tetragonal Sc$_2$MgCu (space group P4/mmm, tetragonal); r2SCAN meta-GGA; width of hyperbolic range 0.00 eV; mean interband ε2 from 800 to 2500 nm 36
CsAu3Se2 (space group P-3m1), holes; HSE06 + SOC; Seebeck coefficient at 900 K (doping 1e+18 per cm³) 639 μV/K; Seebeck coefficient at 900 K (doping 1e+19 per cm³) 441 μV/K; Seebeck coefficient at 900 K (doping 1e+20 per cm³) 250 μV/K; Seebeck coefficient at 900 K (doping 1e+21 per cm³) 94 μV/K